Calculated properties

Compound, Symmetry, Theory, Remark, Result
NaGaGeSe₄, I4̄, r2SCAN+rVV10, -, unit-cell volume 379.4 Å³; number of atoms in the cell 14; volume per atom 27.10 Å³
ScNi2Pd, P4/mmm, DFT (r2SCAN), -, unit-cell volume 54.16 Å³; number of formula units Z 1; volume per atom 13.54 Å³
Au₃Mn₂, I4/mmm, SevenNet-0 (machine-learned potential), not the ground state, unit-cell volume 169.6 Å³; number of formula units Z 2
Ba₃Ta₃O₁₀, Cmmm, DFT (r2SCAN), -, unit-cell volume 983.7 Å³; number of formula units Z 4
MoSTe, F-43m, hybrid DFT (HSE06), -, unit-cell volume 1069 Å³; number of atoms in the cell 48
V₅MoRu₂C₂N₂, C2, DFT (PBEsol), -, unit-cell volume (Z = 2) 255.7 Å³
Zr3Sn, Pm-3m, PBEsol+SOC, -, unit-cell volume 85.87 Å³; number of atoms in the cell 4
TiNb₂, Fd3̄m, DFT (PBEsol), -, unit-cell volume (Z = 8) 436.3 Å³
Mn₂Ni₃, I4/mmm, MACE-MPA-0 (machine-learned potential), not the ground state; doubtful: it relaxed to a cell whose proportions differ from the given one's by over 8%, unit-cell volume 120.9 Å³; number of formula units Z 2
Bi2ScAlO6, P4/mmm, vdW-DF-cx, -, unit-cell volume 118.9 Å³; number of atoms in the cell 10
Ag₂AuSF₂, C2/c, DFT (PBEsol), -, unit-cell volume 394.5 Å³; number of formula units Z 4
LuIn₃Cl₆, R3, DFT (PBE), -, "unit-cell volume (hexagonal axes, 30 atoms) 1039 Å³"
lithium aluminum tetrafluoride, P2₁/c, DFT (PBEsol), -, unit-cell volume 118.2 Å³; number of formula units Z 2; volume per atom 9.850 Å³
In₄As₃Sb, Pmm2, DFT (LDA), -, unit-cell volume 232.9 Å³; number of atoms in the cell 8
LuH₂S₂Cl, P2₁/m, PET-MAD-S 1.6 (machine-learned potential), -, unit-cell volume (12 atoms) 219.0 Å³
MgGa₄As₂S₄, I4̄2d, r2SCAN+rVV10, -, unit-cell volume (44 atoms) 972.8 Å³